Task: estimate the PBE+D3(BJ) result for Janus PtSSe in P3m1, no. 156.
Answer: cell volume V (Z = 1) 55.09 Å³

Q: What does r²SCAN+rVV10 give for Cs2Ni2RhS4 in Fmmm, no. 69?
A: The volume of the unit cell is 864.0 Å³ and the number of atoms in the cell is 36.

Q: What does PBE+D3(BJ) give for MoReS4 in P-6m2, no. 187?
A: The volume of the conventional unit cell (6 atoms) is 102.1 Å³ and the volume per atom is 17.01 Å³.

Q: What does r2SCAN give for Ca3Ag4Al7 in C2/m?
A: The volume of the conventional unit cell (28 atoms) is 558.9 Å³.

Q: What does r2SCAN give for MoSiC2 in P3m1, no. 156?
A: The unit cell volume (4 atoms) is 46.48 Å³.

Task: estimate the PBEsol result for TlScF6 in R-3, no. 148 (remark: doubtful: two programs disagree under PBEsol).
Answer: cell volume (hexagonal axes, Z = 3) 391.4 Å³

Q: What does SevenNet-0 (machine-learned potential) give for B2 CoFe?
A: The volume of the unit cell is 23.05 Å³ and the number of atoms in the cell is 2.

Q: What does r2SCAN give for quicksilver in Im-3m, no. 229?
A: The unit cell volume is 54.02 Å³ and the number of atoms in the cell is 2.